| Compound | Symmetry | Method | Result |
|---|---|---|---|
| w-BN | P63mc | AM05 | conventional cell volume (4 atoms) 23.48 Å³ |
| C<sub>3</sub>Si<sub>5</sub>Ge<sub>8</sub> | R3m, #160 | DFT (PBEsol) | cell volume V (hexagonal axes) 851.5 Å³; number of formula units Z 3 |